| crystal | symmetry | functional | remark | total magnetization per formula unit [μ_B] |
|---|---|---|---|---|
| PbY2I2 | P-3m1, No. 164 | r2SCAN+rVV10 | - | 0.00 |
| potassium tricyanomethanide | P-6m2, No. 187 | r2SCAN meta-GGA | - | 0.00 |
| Fe3CrO6 | Pna21, No. 33 | r2SCAN+U | the magnetic order is undecided | 0.00 |
| SbCN3 | R-3c, No. 167 | HSE06 hybrid DFT | - | 0.00 |